Computed values

- Sr2SnS4 (Pnma): HSE06 calculated band gap 3.55 eV
- K4PbF6 (R-3c, rhombohedral), conduction electrons: r2SCAN + spin-orbit coupling (remark: The electrons are so heavy that they may hop rather than move in bands, which the calculation assumes) Seebeck coefficient at 900 K (doping 1e+18 per cm³) -806 μV/K, Seebeck coefficient at 900 K (doping 1e+19 per cm³) -608 μV/K, Seebeck coefficient at 900 K (doping 1e+20 per cm³) -408 μV/K, Seebeck coefficient at 900 K (doping 1e+21 per cm³) -203 μV/K